Computed values

derived from AMSET without the carriers' screening of phonons (r²SCAN's bands fitted to HSE06's, with spin-orbit coupling), and from the phonons' Boltzmann equation (r²SCAN+rVV10) gives In2Te2S (Cc) (temperature: 300) a ZT_max (p-type, T = 600 K, κ$_{ph}$ scaled from 300 K) of 0.285. derived from AMSET without the carriers' screening of phonons (r²SCAN's bands fitted to HSE06's, with spin-orbit coupling), and from the phonons' Boltzmann equation (r²SCAN+rVV10) gives antiperovskite Mg$_{3}$BiN (temperature: 300) a ZT_max (p-type, T = 600 K, κ$_{ph}$ scaled from 300 K) of 0.18.